Simulation summary

CHGNet 0.3.0 (machine-learned potential) run on LiAgCu4Ga2S8 (Amm2) finished: unit cell volume = 616.9 Å³, number of formula units Z = 2
DFT (PBE) run on Ni3Ti3B (Fd-3m) finished: unit cell volume = 1428 Å³, number of formula units Z = 16
MACE-MPA-0 (machine-learned potential) run on Cd2CuAuSi2 (F222) finished: volume of the unit cell = 428.4 Å³, number of atoms in the cell = 24
vdW-DF3-opt2 run on CdBa2SeO6 (Fm-3m) finished: unit cell volume = 554.5 Å³, number of atoms in the cell = 40
r2SCAN meta-GGA run on Rh2BaGe2 (I4/mmm) finished: volume of the conventional unit cell (Z = 2) = 214.0 Å³
r2SCAN meta-GGA run on PtY (P6_3/mmc) finished: cell volume V (4 atoms) = 93.91 Å³
PBE+U run on Zr2CoFe3O8 (C2/c) finished: cell volume = 698.3 Å³, number of atoms in the cell = 56
mBEEF run on IrVSi (F-43m) finished: volume of the conventional unit cell (Z = 4) = 183.5 Å³, volume per atom = 15.30 Å³
optB88-vdW run on ZnCN2 (I-42d) finished: conventional cell volume = 429.9 Å³, number of formula units Z = 8
SCAN run on rocksalt VC (Fm-3m) finished: unit cell volume = 71.16 Å³, number of atoms in the cell = 8, volume per atom = 8.896 Å³
MACE-MPA-0 (machine-learned potential) run on Mg4SeTe3 (I-42m) finished: unit cell volume (16 atoms) = 514.8 Å³, volume per atom = 32.17 Å³
DFT (PBEsol) run on LiB (P6_3/mmc) finished: unit cell volume = 42.74 Å³, number of formula units Z = 2